DFT results

A15 PdTi$_{3}$
functional: EAM (force field)
lowest optical phonon at the zone centre (negative if imaginary): 81.63 cm⁻¹

scheelite-type yttrium orthovanadate, electrons
functional: r2SCAN + spin-orbit coupling
Seebeck coefficient at 900 K (doping 1e+18 per cm³): -856 μV/K
Seebeck coefficient at 900 K (doping 1e+19 per cm³): -658 μV/K
Seebeck coefficient at 900 K (doping 1e+20 per cm³): -460 μV/K
Seebeck coefficient at 900 K (doping 1e+21 per cm³): -262 μV/K

dhcp lanthanum
functional: r2SCAN meta-GGA
highest mode slope: 2.8 cm-1/GPa
highest mode Gruneisen parameter: 0.90
least Gruneisen parameter of modes from 50 cm-1: 0.8
bulk modulus: 23 GPa
experimental value: bulk modulus = 26.6 GPa (298 K)

In3Ga3P4Sb2 (P3m1), +1.5% shear strain between [11-20] and [1-100]
functional: GGA-PBEsol
lowest optical phonon at the zone centre (negative if imaginary): 25.31 cm⁻¹

NaC$_{3}$O$_{3}$N$_{3}$H$_{3}$Cl (P6$_{3}$/mmc, hexagonal)
functional: r2SCAN meta-GGA
shear modulus: 10.9 GPa
Young's modulus: 29.4 GPa
Poisson ratio: 0.35
density: 1.92 g/cm³
hydrostatic bulk modulus: 27.1 GPa
universal anisotropy index: 5.7

FeCr4F12 (Immm)
functional: r2SCAN+U
magnetic moment: 0.00 μB per atom

AlMn$_{3}$N (Pm-3m, cubic)
functional: r2SCAN meta-GGA
formation energy: -0.42 eV per atom

indium(III) telluride (P2$_{1}$/m, monoclinic)
functional: revTPSS
remark: doubtful: it includes the strain energy of another functional's geometry
formation energy: -0.26 eV per atom
experimental value: In2Te3 (F-43m): formation enthalpy = -47 kcal/mol (298 K)

BaMgSi2 (Pnma)
functional: r2SCAN meta-GGA
nearest neighbours (Si–Si): 2.36 Å
nearest neighbours (Mg–Si): 2.76 Å
nearest neighbours (Ba–Si): 3.25 Å

Al$_{20.2}$Hf$_{16.5}$O$_{63.3}$ glass
functional: r2SCAN+rVV10
remark: a learned potential made the glass; this method failed its lab check; its conductivities tend to be low
Allen-Feldman thermal conductivity at 300 K: 0.917 W/(m K)
thermal diffusivity at 300 K: 0.365 mm²/s

chalcopyrite copper aluminum diselenide (I-42d, tetragonal)
functional: DFT-LDA
computed band gap: 1.19 eV
experimental value: band gap = 2.67 eV (chalcopyrite, 298 K)

BaC$_{3}$Si (P6/mmm, hexagonal)
functional: r2SCAN meta-GGA
volume: 16.3 Å³ per atom